Calculated properties

At the PBEsol level, As1 Ga2 Lu2 P2 Sb1 (No. 3) shows a ΔH_f of -0.47 eV atom⁻¹.